{"formula": "Mg3IrO6", "sg": "No. 148", "xc": "DFT (r2SCAN)", "B0 [GPa]": 144}
{"formula": "MgZn3Se4", "sg": "P3m1", "xc": "DFT (PBEsol)", "B0 [GPa]": 60}
{"formula": "CuFePb", "sg": "No. 129", "xc": "rVV10", "B0 [GPa]": 69}
{"formula": "Ti2SnO6", "sg": "No. 162", "xc": "DFT (r2SCAN)", "B0 [GPa]": 222}